Simulation summary

- ZrPtSe4 (P2/m): PBE+D3(BJ) cell volume V (Z = 1) 133.2 Å³
- Ir₂BaAs₂ (I4/mmm): DFT-PBEsol unit cell volume 208.4 Å³, number of formula units Z 2
- NiV3(PO4)4 (Pm): r²SCAN+U volume of the conventional unit cell 270.5 Å³, number of atoms in the cell 24
- NbBi₂NaSe₆ (C2/m): SevenNet-l3i5 (machine-learned potential) unit-cell volume (40 atoms) 1182 Å³, volume per atom 29.54 Å³